Computed values

Calculations on the lanthanum self-interstitial (La_i) in orthorhombic La2TiO5 with HSE06 (remark: further charges may be stable) yield an ε(+3/+1) − E_v of 3.90 eV and an E_c − ε(+3/+1) of 1.23 eV.

Calculations on C20H32CoN6O12 (P-1, no. 2) with r²SCAN+rVV10 shifted to the HSE06 gap yield a direct optical absorption onset E_onset at 1 μm⁻¹ of 2.84 eV, a calculated offset of the absorption onset above the band gap of 0.13 eV, a direct optical absorption onset E_onset at 10 μm⁻¹ of 2.87 eV, a direct absorption coefficient at 589 nm of 0.00 per μm and an ideal PCE at 0.5 μm absorber thickness (direct transitions only) of 5.4 %.

Calculations on Zr5Ga2C3 (R-3m) with r²SCAN yield a formation enthalpy of -0.88 eV per atom.

With r²SCAN, we obtain for Rb2TeSe2 (Cmc21, no. 36) (remark: signs depend on the cell's orientation) a second harmonic generation (SHG) coefficient d31 of -388 pm/V, a second harmonic generation (SHG) coefficient d33 of -364 pm/V and a second harmonic generation (SHG) coefficient d32 of -7.79 pm/V.